Within r²SCAN+rVV10, Nd$_{2}$Br$_{5}$ (space group P2$_{1}$/m) is found to have a net magnetisation without the 4f contribution of 0.00 μB per formula unit.